Computed values

1. aluminum orthoarsenate (AlAsO4) (#4): r2SCAN+D4 cell volume 189.8 Å³, number of formula units Z 2, volume per atom 15.82 Å³
2. Al2Ga2TiO8 (#12): r2SCAN+rVV10 cell volume (26 atoms) 277.6 Å³, volume per atom 10.68 Å³
3. Y2Fe14B (P42/mnm): DFT (PBEsol) cell volume (68 atoms) 843.2 Å³, volume per atom 12.40 Å³
4. perovskite sodium nickel trifluoride: r2SCAN+rVV10 cell volume (20 atoms) 220.8 Å³, volume per atom 11.04 Å³
5. CsGeO6I (#149): r2SCAN meta-GGA cell volume 151.5 Å³, number of formula units Z 1
6. Os2GaGe2 (#116): r2SCAN meta-GGA cell volume (Z = 4) 311.6 Å³, volume per atom 15.58 Å³
7. ThCr2Si2-type BaRu2As2: DFT (PBEsol) cell volume 206.9 Å³, number of atoms in the cell 10
8. VNO (#14): DFT (PBEsol) cell volume 105.6 Å³, number of formula units Z 4, volume per atom 8.803 Å³
9. HfZrCo2Ni2Zn2 (#115): r2SCAN+rVV10 cell volume 106.8 Å³, number of formula units Z 1, volume per atom 13.36 Å³
10. Pd3Bi (#139): r2SCAN meta-GGA cell volume 138.4 Å³, number of atoms in the cell 8
11. Au5Ag (#189): DFT (PBEsol) cell volume 101.8 Å³, number of atoms in the cell 6, volume per atom 16.96 Å³
12. SrMg4Ga (#63): r2SCAN meta-GGA cell volume 617.3 Å³, number of atoms in the cell 24
13. BiAs7O12 (P1): r2SCAN+D3(BJ) cell volume 305.5 Å³, number of formula units Z 1, volume per atom 15.28 Å³
14. MgGa6Al (#123): r2SCAN meta-GGA cell volume 151.7 Å³, number of formula units Z 1
15. Mo2Ru3 (#139): r2SCAN meta-GGA cell volume (Z = 2) 147.9 Å³, volume per atom 14.79 Å³
16. FeC4N6 (#136): DFT (PBEsol) cell volume 292.2 Å³, number of atoms in the cell 22
17. InGaTe2 (#140): PET-OMAD-S (machine-learned potential) cell volume 455.0 Å³, number of formula units Z 4
18. antiperovskite Na3SeH: MACE-MPA-0 (machine-learned potential) cell volume (5 atoms) 93.72 Å³
19. Ba5Mg4Au4 (#87): r2SCAN meta-GGA cell volume (Z = 2) 800.3 Å³
20. Mn6Ga5Al (#65): r2SCAN meta-GGA cell volume 337.9 Å³, number of atoms in the cell 24
21. Cu3Au-type TiZn3: PET-OMat-S (machine-learned potential) cell volume (4 atoms) 60.21 Å³, volume per atom 15.05 Å³
22. A15 Ti3Ir (Pm-3n): r2SCAN meta-GGA cell volume (8 atoms) 124.7 Å³
23. burnt lime (CaO): r2SCAN meta-GGA cell volume 110.2 Å³, number of formula units Z 4
24. Hf2Mo (C2/m): DFT (PBEsol) (remark: doubtful: it relaxed to a cell whose proportions differ from the given one's by over 8%) cell volume 114.7 Å³, number of atoms in the cell 6, volume per atom 19.12 Å³